DFT results

Q: What does r²SCAN give for calcium manganese osmium oxide (Ca₂MnOsO₆) [P2₁/m]?
A: The density is 6.19 g/cm³, the cohesive energy is 5.58 eV/atom and the states at Fermi level is 0.023 per eV per atom.

Task: estimate the r2SCAN+rVV10 result for LaNdSiS [I4̄m2].
Answer: density 5.32 g/cm³, energy above competing phases 49 meV/atom and states at Fermi level 0.24 per eV per atom

Task: estimate the GGA-PBEsol result for ordered Zr₀.₂₅Ti₀.₇₅C [Pm3̄m].
Answer: density 5.491 g/cm³, mean distance to the nearest neighbour 2.203 Å, lattice constant a 4.406 Å, mean distance from Zr to its 6 nearest neighbours 2.203 Å and mean distance from Ti to its 6 nearest neighbours 2.203 Å

Q: What does r²SCAN give for tantalum antimonide (Ta₅Sb₄) [I4/m]?
A: The density is 12.19 g/cm³, the energy above competing phases is -36 meV/atom, the cohesive energy is 5.76 eV/atom and the states at Fermi level is 0.39 per eV per atom.